{"compound": "CaGaO(BO3)", "space_group": "Ccc2, orthorhombic", "system": "at 600 kelvin", "method": "DFT-r2SCAN", "frequency below which heat is carried in 100 nm grains (50%) [cm-1]": 56, "frequency below which heat is carried in 100 nm grains (90%) [cm-1]": 212}
{"compound": "LaGaOS2", "space_group": "Pca21, orthorhombic", "system": "at 300 kelvin", "method": "DFT-r2SCAN", "frequency below which heat is carried in 100 nm grains (50%) [cm-1]": 65, "frequency below which heat is carried in 100 nm grains (90%) [cm-1]": 285}
{"compound": "KCaBe2(BO3)2F", "space_group": "P-31c", "system": "at 300 K", "method": "DFT-r2SCAN", "frequency below which heat is carried in 100 nm grains (50%) [cm-1]": 116, "frequency below which heat is carried in 100 nm grains (90%) [cm-1]": 551}
{"compound": "LuMoO4Cl", "space_group": "P-1, triclinic", "system": "at 600 kelvin", "method": "DFT-r2SCAN", "frequency below which heat is carried in 100 nm grains (50%) [cm-1]": 52, "frequency below which heat is carried in 100 nm grains (90%) [cm-1]": 327}